InAgSeTe (R-3m) was studied in r²SCAN, where its theoretical band gap equals 0.00 eV.

Within rSCAN, AlLaSn (No. 129) is found to have a theoretical band gap of 0.00 eV.

Within mBJ, HgILiSe (No. 160) is found to have a theoretical band gap of 0.87 eV.

Within HSE, C26H16N8O2 (P-1) is found to have a theoretical band gap of 0.86 eV.